1. In5B2Sb7 (#160): PBE volume of the unit cell (hexagonal axes) 1310 Å³, number of atoms in the cell 42, volume per atom 31.20 Å³
2. In2SbAlN4 (#82): SevenNet-l3i5 (machine-learned potential) volume of the unit cell 240.0 Å³, number of formula units Z 2
3. Sr3Mo2O9 (#167): LDA volume of the unit cell (hexagonal axes) 1046 Å³, number of atoms in the cell 84, volume per atom 12.46 Å³
4. Pb4Se3S (Pm-3m): PBEsol volume of the unit cell 222.6 Å³, number of atoms in the cell 8
5. YLuO3 (#155): vdW-DF-cx volume of the unit cell (hexagonal axes, 30 atoms) 419.9 Å³
6. Ga13SbAs7P7 (#146): HSE06 volume of the unit cell (hexagonal axes, 84 atoms) 1869 Å³
7. Cs2KInBr4 (#10): PBEsol volume of the unit cell 321.9 Å³, number of formula units Z 1
8. InGaScP3 (#186): PET-MAD-S 1.6 (machine-learned potential) volume of the unit cell (Z = 2) 288.9 Å³
9. CdHgTe2 (#160): Stillinger-Weber (force field) volume of the unit cell (hexagonal axes) 406.2 Å³, number of atoms in the cell 12
10. Sc2VC2 (#15): HSE06 volume of the unit cell 268.3 Å³, number of atoms in the cell 20, volume per atom 13.42 Å³
11. SnGeSiO6 (#3): SevenNet-l3i5 (machine-learned potential) volume of the unit cell (Z = 1) 158.6 Å³
12. CsK3Sc2In2O8 (#12): r2SCAN volume of the unit cell (32 atoms) 478.0 Å³